We ran HSE06 hybrid DFT on KMgH<sub>3</sub> (space group #221) and found that its net magnetic moment is 0.00 μB per formula unit. When Mg<sub>2</sub>CrH<sub>6</sub> (space group #225) is calculated with r2SCAN meta-GGA, the net magnetic moment is 2.00 μB per formula unit. When ZnAlSbTe (space group #160) is calculated with r2SCAN+rVV10, the net magnetic moment is 0.00 μB per formula unit. We ran r2SCAN+U on In<sub>3</sub>CrF<sub>6</sub> (space group #148) and found that its net magnetic moment is 3.0 μB per formula unit. When NiRh<sub>2</sub>Se<sub>4</sub> (space group #12) is calculated with r2SCAN meta-GGA, the net magnetic moment is 0.00 μB per formula unit. When FeRhCo<sub>2</sub> (space group #123) is calculated with v2-sregTM (remark: another spin order may be lower), the net magnetic moment is 7.21 μB per formula unit. We ran r2SCAN+rVV10 on Cs<sub>2</sub>PaNpSe<sub>6</sub> (space group #225) and found that its net magnetic moment is 0.00 μB per formula unit. We ran r2SCAN meta-GGA on NaMgIrH<sub>6</sub> (space group #215) and found that its net magnetic moment is 0.00 μB per formula unit. When FePSe (space group #14) is calculated with r2SCAN meta-GGA, the net magnetic moment is 0.00 μB per formula unit. We ran r2SCAN meta-GGA on Fe<sub>3</sub>PdB<sub>2</sub> (space group #42) and found that its net magnetic moment is 7.52 μB per formula unit. We ran r2SCAN meta-GGA on CaIrAs (space group #198) and found that its net magnetic moment is 0.00 μB per formula unit. We ran r2SCAN meta-GGA on YVNO (space group #123) and found that its net magnetic moment is 0.00 μB per formula unit. We ran AM05 on BaRhF<sub>6</sub> (space group #166) (remark: doubtful: the smearing may have much effect on the result) and found that its net magnetic moment is 0.92 μB per formula unit. We ran DFT (PBEsol) on Ni<sub>3</sub>Au (space group #139) (remark: another spin order may be lower) and found that its net magnetic moment is 1.59 μB per formula unit. We ran DFT (PBE) on BaSn (space group #19) and found that its net magnetic moment is 0.00 μB per formula unit. When Pb2TeS (space group R-3m) is calculated with r2SCAN+rVV10, the net magnetic moment is 0.00 μB per formula unit. When CsFe<sub>4</sub>HC<sub>13</sub>O<sub>13</sub> (space group #9) is calculated with r2SCAN+rVV10, the net magnetic moment is 0.00 μB per formula unit. When LiNi<sub>2</sub>FeO<sub>4</sub> (space group #139) is calculated with r2SCANh, the net magnetic moment is 0.00 μB per formula unit. We ran DFT (PBEsol) on Fe<sub>2</sub>CoNi<sub>9</sub> (space group #65) (remark: another spin order may be lower) and found that its net magnetic moment is 13.06 μB per formula unit. We ran HSE06 hybrid DFT on Ti8Co3Ag (space group P4/mmm) and found that its net magnetic moment is 1.60 μB per formula unit. When HfIrCuSn (space group #216) is calculated with r2SCAN meta-GGA, the net magnetic moment is 0.00 μB per formula unit. We ran HISS on MnPt<sub>2</sub>Co<sub>3</sub> (space group #12) (remark: another spin order may be lower) and found that its net magnetic moment is 11.01 μB per formula unit. We ran HSE06 hybrid DFT on Mn5Fe2Ni3 (space group P4/mmm) (remark: doubtful: the run may have ended in a false, metastable or unconverged electronic or spin state; another spin order may be lower) and found that its net magnetic moment is 21.0 μB per formula unit. When TiGe<sub>2</sub>N<sub>4</sub> (space group #164) is calculated with r2SCAN meta-GGA, the net magnetic moment is 0.00 μB per formula unit.